Simulation summary

[DFT-r2SCAN] Ba2NiAu6Ge (R-3m): Vzz(Ba) = -0.49 ×10²¹ V/m², EFG asymmetry parameter η at the Ba site = 0.00, Ba quadrupolar coupling constant CQ (absolute value) = 2.80 MHz, position of the highest-frequency peak in the barium NQR spectrum = 1.40 MHz, Vzz(Ni) = 0.91 ×10²¹ V/m², EFG asymmetry parameter η at the Ni site = 0.00
[DFT-r2SCAN] Sr4AuIn (Pnma): Vzz(In) = 15.7 ×10²¹ V/m², EFG asymmetry parameter η at the In site = 0.34, In quadrupolar coupling constant CQ (absolute value) = 294 MHz, position of the highest-frequency peak in the indium NQR spectrum = 48.5 MHz
[r2SCAN+rVV10] K2CuMgCl5 (Cmc2_1): Vzz(Cu) = 8.37 ×10²¹ V/m², EFG asymmetry parameter η at the Cu site = 0.25, Cu quadrupolar coupling constant CQ (absolute value) = 44.5 MHz, position of the highest-frequency peak in the copper NQR spectrum = 22.5 MHz, Vzz(Mg) = -0.83 ×10²¹ V/m², EFG asymmetry parameter η at the Mg site = 0.75
[r2SCAN+rVV10] Ba8Sb3PI4 (R-3m): Vzz(Sb) = 4.67 ×10²¹ V/m², EFG asymmetry parameter η at the Sb site = 0.46, Sb quadrupolar coupling constant CQ (absolute value) = 61.3 MHz, position of the highest-frequency peak in the antimony NQR spectrum = 17.7 MHz, Vzz(P) = 1.28 ×10²¹ V/m², EFG asymmetry parameter η at the P site = 0.00
[DFT-r2SCAN] Ti3Se (I-4): Vzz(Se) = 3.66 ×10²¹ V/m², EFG asymmetry parameter η at the Se site = 0.56
[DFT-r2SCAN] V3W3Al2 (R32): Vzz(Al) = 0.31 ×10²¹ V/m², EFG asymmetry parameter η at the Al site = 0.00, Al quadrupolar coupling constant CQ (absolute value) = 1.09 MHz, position of the highest-frequency peak in the aluminum NQR spectrum = 0.328 MHz
[r2SCAN+rVV10] Ca4Rh (Cmce): Vzz(Rh) = 2.14 ×10²¹ V/m², EFG asymmetry parameter η at the Rh site = 0.26
[DFT-r2SCAN] GdO2 (C2/m): Vzz(Gd) = 4.76 ×10²¹ V/m², EFG asymmetry parameter η at the Gd site = 0.48, Gd quadrupolar coupling constant CQ (absolute value) = 146 MHz, position of the highest-frequency peak in the gadolinium NQR spectrum = 75.9 MHz
[DFT-r2SCAN] Fe3Ge (Pm-3n): Vzz(Fe) = -6.51 ×10²¹ V/m², EFG asymmetry parameter η at the Fe site = 0.00, Vzz(Ge) = 0.00 ×10²¹ V/m²
[DFT-r2SCAN] YRh3Sn2 (P6/mmm): Vzz(Y) = 2.48 ×10²¹ V/m², EFG asymmetry parameter η at the Y site = 0.00, Vzz(Rh) = 4.27 ×10²¹ V/m², EFG asymmetry parameter η at the Rh site = 0.04, Vzz(Sn) = -16.9 ×10²¹ V/m², EFG asymmetry parameter η at the Sn site = 0.00
[r2SCAN+U] KNa2FeO3 (Pnma): Vzz(K) = -3.42 ×10²¹ V/m², EFG asymmetry parameter η at the K site = 0.11, K quadrupolar coupling constant CQ (absolute value) = 4.98 MHz, position of the highest-frequency peak in the potassium NQR spectrum = 2.50 MHz, Vzz(Na) = 1.22 ×10²¹ V/m², EFG asymmetry parameter η at the Na site = 0.50
[DFT-r2SCAN] Ti5ZnAl2 (I4/mmm): Vzz(Zn) = 0.71 ×10²¹ V/m², EFG asymmetry parameter η at the Zn site = 0.00, Zn quadrupolar coupling constant CQ (absolute value) = 2.08 MHz, position of the highest-frequency peak in the zinc NQR spectrum = 0.624 MHz, Vzz(Al) = -1.88 ×10²¹ V/m², EFG asymmetry parameter η at the Al site = 0.00
[r2SCAN+U] Ni2Te3O8 (C2/c): Vzz(Ni) = 2.26 ×10²¹ V/m², EFG asymmetry parameter η at the Ni site = 0.82, Ni quadrupolar coupling constant CQ (absolute value) = 8.86 MHz, position of the highest-frequency peak in the nickel NQR spectrum = 4.90 MHz
[DFT-r2SCAN] AgH2As3O9 (P-1): Vzz(Ag) = -5.85 ×10²¹ V/m², EFG asymmetry parameter η at the Ag site = 0.83
[DFT-r2SCAN] ScHfIn2 (Cmmm): Vzz(Sc) = -1.79 ×10²¹ V/m², EFG asymmetry parameter η at the Sc site = 0.88, Sc quadrupolar coupling constant CQ (absolute value) = 9.51 MHz, position of the highest-frequency peak in the scandium NQR spectrum = 1.87 MHz, Vzz(Hf) = -12.8 ×10²¹ V/m², EFG asymmetry parameter η at the Hf site = 0.72
[DFT-r2SCAN] La2Rh2Cd (P4/mbm): Vzz(Cd) = 11.2 ×10²¹ V/m², EFG asymmetry parameter η at the Cd site = 0.00
[DFT-r2SCAN] Ti2FeAl2 (I4_1/amd): Vzz(Ti) = 5.49 ×10²¹ V/m², EFG asymmetry parameter η at the Ti site = 0.39, Ti quadrupolar coupling constant CQ (absolute value) = 32.8 MHz, position of the highest-frequency peak in the titanium NQR spectrum = 6.92 MHz, Vzz(Fe) = 2.09 ×10²¹ V/m², EFG asymmetry parameter η at the Fe site = 0.00
[DFT-r2SCAN] Ba2PdAl3 (P63/mmc): Vzz(Ba) = 5.23 ×10²¹ V/m², EFG asymmetry parameter η at the Ba site = 0.00, Ba quadrupolar coupling constant CQ (absolute value) = 29.9 MHz, position of the highest-frequency peak in the barium NQR spectrum = 14.9 MHz, Vzz(Pd) = -5.20 ×10²¹ V/m², EFG asymmetry parameter η at the Pd site = 0.00
[r2SCAN+U] FeP2O7 (Cc): Vzz(Fe) = 4.46 ×10²¹ V/m², EFG asymmetry parameter η at the Fe site = 0.64
[r2SCAN+rVV10] BaAg2GeSe2S2 (C2): Vzz(Ag) = -12.7 ×10²¹ V/m², EFG asymmetry parameter η at the Ag site = 0.63, Vzz(Ba) = -3.52 ×10²¹ V/m², EFG asymmetry parameter η at the Ba site = 0.22, Ba quadrupolar coupling constant CQ (absolute value) = 20.1 MHz, position of the highest-frequency peak in the barium NQR spectrum = 10.1 MHz
[DFT-r2SCAN] NdZnPO (R-3m): Vzz(Zn) = 2.66 ×10²¹ V/m², EFG asymmetry parameter η at the Zn site = 0.00, Zn quadrupolar coupling constant CQ (absolute value) = 7.84 MHz, position of the highest-frequency peak in the zinc NQR spectrum = 2.35 MHz, Vzz(P) = -0.46 ×10²¹ V/m², EFG asymmetry parameter η at the P site = 0.00
[DFT-r2SCAN] TmCuW2O8 (P2/c): Vzz(W) = 21.4 ×10²¹ V/m², EFG asymmetry parameter η at the W site = 0.82
[r2SCAN+rVV10] C12H16N4O6S (P2_1): Vzz(S) = -22.6 ×10²¹ V/m², EFG asymmetry parameter η at the S site = 0.82, S quadrupolar coupling constant CQ (absolute value) = 37.9 MHz, position of the highest-frequency peak in the sulfur NQR spectrum = 21.0 MHz
[DFT-r2SCAN] La5In2Ge2 (Cmce): Vzz(In) = 10.8 ×10²¹ V/m², EFG asymmetry parameter η at the In site = 0.33, In quadrupolar coupling constant CQ (absolute value) = 201 MHz, position of the highest-frequency peak in the indium NQR spectrum = 33.2 MHz, Vzz(Ge) = 9.03 ×10²¹ V/m², EFG asymmetry parameter η at the Ge site = 0.10